Calculations on barite-type strontium sulphate with r²SCAN yield a m*<sub>h</sub>,b of 2.2 m_0, a hole eff. mass (c direction) of 4.7 m_0 and a hole effective mass along the a axis of 17 m_0.

With r2SCAN+rVV10, we obtain for C10H17N3O5 (space group P-1) a m*<sub>DOS</sub> (electrons) of 6.8 m_0, a conduction-band effective DOS at 300 K of 4.5e+20 cm⁻³, an energy difference between the first and second conduction bands of 0.25 eV, an effective mass (holes) of 49 m_0, a hole density-of-states effective mass of 19 m_0 and a N<sub>v</sub> at 300 K of 2e+21 cm⁻³.